PBE+D3(BJ) run on W3TiS2Se6 in P3m1 finished: cell volume V (12 atoms) = 232.8 Å³
r2SCAN+rVV10 run on CaY2Sb2 in #127 finished: unit cell volume = 285.4 Å³, number of atoms in the cell = 10
MACE-MPA-0+D3(BJ) (machine-learned potential) run on α-quartz SiO2 finished: unit cell volume = 113.8 Å³, number of atoms in the cell = 9
EAM (force field) run on B2 NiAl in #221 finished: unit-cell volume = 26.65 Å³, number of formula units Z = 1
r²SCAN run on SrReO4 in #14 finished: conventional cell volume = 345.8 Å³, number of atoms in the cell = 24
optPBE-vdW run on BeGeSb2 in #122 finished: volume of the conventional unit cell = 421.5 Å³, number of formula units Z = 4
MACE-MPA-0 (machine-learned potential) run on Ba2FeTaO6 in #225 (remark: not the ground state) finished: volume of the conventional unit cell (Z = 4) = 554.1 Å³
PET-OMat-S (machine-learned potential) run on PtNi2 in #71 finished: conventional cell volume (6 atoms) = 75.27 Å³
GGA-PBEsol run on CsAlMo2O8 in #164 finished: cell volume (12 atoms) = 215.8 Å³, volume per atom = 17.98 Å³
SevenNet-0 (machine-learned potential) run on Zr2WPdSi4 in Pm (remark: doubtful: it relaxed to a cell whose proportions differ from the given one's by over 8%) finished: unit cell volume (Z = 1) = 128.7 Å³
r²SCAN run on BaVO3 in #194 finished: volume of the unit cell = 259.2 Å³, number of formula units Z = 4
r2SCAN+rVV10 run on LiBa2AuSb2 in #59 finished: volume of the conventional unit cell (12 atoms) = 370.9 Å³
r²SCAN run on Sr3MnV2O8 in Pmc21 finished: volume of the unit cell = 350.8 Å³, number of atoms in the cell = 28, volume per atom = 12.53 Å³
PET-OMat-S (machine-learned potential) run on W3MoGeSi7 in #44 finished: unit cell volume = 332.5 Å³, number of formula units Z = 2, volume per atom = 13.86 Å³
r²SCAN run on Ag5GaAl in #63 finished: conventional cell volume (28 atoms) = 485.0 Å³, volume per atom = 17.32 Å³
r²SCAN run on HgGa4P4Se in #160 finished: unit cell volume (hexagonal axes, Z = 3) = 650.4 Å³, volume per atom = 21.68 Å³
PET-MAD-S 1.6 (machine-learned potential) run on Re3Al2Si4 in #5 finished: volume of the conventional unit cell = 238.9 Å³, number of formula units Z = 2
r²SCAN run on Hf4NbN4 in I4/m finished: cell volume V = 224.6 Å³, number of formula units Z = 2
WC run on Cd2Zn3S3Se2 in R3m finished: unit-cell volume (hexagonal axes) = 693.2 Å³, number of formula units Z = 3
GGA-PBE run on Al2PAs in #156 finished: volume of the conventional unit cell = 177.3 Å³, number of formula units Z = 2
GGA-PBEsol run on Hf4ZnCu in #123 finished: cell volume V (6 atoms) = 111.3 Å³
r²SCAN run on Li2HgBr4 in Ama2 finished: conventional cell volume (28 atoms) = 805.5 Å³
PBE+D4 run on NaSr3SbO6 in #167 finished: cell volume V (hexagonal axes, Z = 6) = 972.0 Å³
r²SCAN run on ScHf2As3 in C2/m finished: unit cell volume = 491.8 Å³, number of atoms in the cell = 24